VMoCl6 (space group P-31m)
functional: rVV10
remark: another spin order may be lower
magnetic moment: 3.63 μB/formula unit

Co₃Ga₂Ge₂ (space group R3̄m, no. 166)
functional: r2SCAN meta-GGA
magnetic moment: 0.00 μB/formula unit

BaBiO2Br (space group P4/mmm)
functional: r²SCAN+rVV10
magnetic moment: 0.00 μB/formula unit

samarium disulfide (space group P2₁/c, no. 14)
functional: DFT (PBEsol)
remark: other calculations of this phase find no net moment
magnetic moment: 5.13 μB/formula unit

NiZnNBr (space group R3m)
functional: r2SCAN meta-GGA
remark: not the ground state
magnetic moment: 2.0 μB/formula unit

MoMn₂Ga (space group Fm3̄m, no. 225)
functional: WC
remark: doubtful
magnetic moment: 4.68 μB/formula unit

Ra7Rh2O11 (space group I4/mmm)
functional: DFT (PBEsol)
magnetic moment: 0.00 μB/formula unit

In₄Sb₂Se₉ (space group P3̄c1, no. 165)
functional: HSE06 hybrid DFT
magnetic moment: 0.00 μB/formula unit

Ti₂₅WO₅₃ (space group C2, no. 5)
functional: r²SCAN+U
magnetic moment: 0.00 μB/formula unit

TaVC₂ (space group P3m1, no. 156)
functional: revPBE
magnetic moment: 0.30 μB/formula unit

Zn₁₂ZrGe₅O₂₄ (space group P1, no. 1)
functional: r²SCANh
magnetic moment: 0.00 μB/formula unit

LaCo₃NiZn (space group P6̄m2, no. 187)
functional: DFT (PBE)
remark: another spin order may be lower
magnetic moment: 3.63 μB/formula unit